Computed values

trigonal Cd5ZnS5Te (space group P3m1), Zn_i (q = 0) center, 36-atom supercell, referenced to the pure elements | mBEEF (remark: doubtful: it includes the strain energy of another functional's geometry) | formation enthalpy 1.85 eV
ScPd2AgGa2 (space group P-3m1), neutral Pd-on-Ag antisite, 36-atom cell, from the pure elements | rev-vdW-DF2 (remark: doubtful: it includes the strain energy of another functional's geometry) | formation enthalpy -1.06 eV
orthorhombic FeSO4 (iron(II) sulphate) (space group Pnma), V_O (q = 0) center (1-fold site), 48-atom supercell, referenced to the pure elements | PBEsol | formation enthalpy 2.78 eV
BiInO3 (space group Pna21), neutral O vacancy, site 4a at 0.05 0.61 0.46, O-rich | r²SCAN | formation enthalpy 3.97 eV
gamma-TiCu, V_Cu (q = 0) center, copper chemical potential at its upper limit | r²SCAN | formation enthalpy 1.34 eV
trigonal InGeGaTe3 (space group P3m1), V_Te (q = 0) center (next to 3 Ga and 3 In), 24-atom supercell, referenced to the pure elements | HSE06 (remark: doubtful: it includes the strain energy of another functional's geometry) | formation enthalpy 1.30 eV
MgScHfFe (space group P4mm), neutral Hf interstitial, 32-atom cell, from the pure elements | PET-OMat-S (machine-learned potential) (remark: doubtful: a label or description may not fit the structure that was computed) | formation enthalpy 2.89 eV
NZP-type calcium zirconium phosphate, V_O (q = 0) center, Wyckoff position 18f (0.04, 0.21, 0.69), in the O-rich limit | r²SCAN | formation enthalpy 4.86 eV
cubic MgHfRhGa (space group F-43m), V_Hf (q = 0) center, 32-atom supercell, referenced to the pure elements | PBEsol | formation enthalpy 1.40 eV
monoclinic CoVS3 (space group P21/m), neutral vanadium-on-cobalt antisite, 30-atom supercell, referenced to the pure elements | rVV10 | formation enthalpy -0.88 eV
alpha-strontium monoaluminate, V_Al (q = 0) center, aluminum chemical potential at its upper limit | r²SCAN+rVV10 | formation enthalpy 12.47 eV
Ga4Al4N5As3 (space group Cm), neutral Al vacancy (next to 4 N), 32-atom cell, from the pure elements | PET-OMat-S (machine-learned potential) (remark: doubtful: a label or description may not fit the structure that was computed) | formation enthalpy 0.74 eV
tetragonal In2AsP (space group I-42d), V_P (q = 0) center, phosphorus chemical potential at its upper limit | r²SCAN+rVV10 | formation enthalpy 2.88 eV
monoclinic Sn2Pt2S5Se3 (space group Pm), V_Se (q = 0) center (site 2 of 3), 24-atom supercell, referenced to the pure elements | rVV10 | formation enthalpy 1.85 eV
hexagonal Ca2AuCuP2 (space group P-6m2), Au_Ca (q = 0) center, 24-atom supercell, referenced to the pure elements | LDA (remark: doubtful: it includes the strain energy of another functional's geometry) | formation enthalpy 3.79 eV
orthorhombic CaMoO3 (space group Pnma), V_Ca (q = 0) center, calcium chemical potential at its upper limit | r²SCAN+U | formation enthalpy 5.57 eV